crystal & symmetry & system & method & remark & result \\
\hline
Ti-Nb-Ni-Cu compound TiNbNi₂Cu₂ & P3̄m1, No. 164 & - & DFT-LDA & - & DOS within ~0.4 eV of E_F 0.902 states/eV per atom \\
InO₆PZn₂ & C2/c, No. 15 & n-type carriers & r2SCAN with spin–orbit coupling & - & maximum PF/τ at 300 K 2.4 ×10¹⁰ W/(m K² s); maximum PF/τ at 600 K 6.7 ×10¹⁰ W/(m K² s); maximum PF/τ at 900 K 12 ×10¹⁰ W/(m K² s) \\
Ba₅Nb₂O₁₁(0 0 1) & C2/c, No. 15 & - & r²SCAN & may be polar & surface energy 1.12 J/m^2 \\
K2LiAlP2 & Ibam & - & r²SCAN & - & magnitude of C_Q(Li) 0.121 MHz; frequency of the uppermost Li NQR line 0.060 MHz; EFG V_zz (Al) 0.185 ×10²¹ V/m²; Al-site field-gradient asymmetry parameter 0.60; magnitude of C_Q(Al) 0.657 MHz; frequency of the uppermost Al NQR line 0.186 MHz \\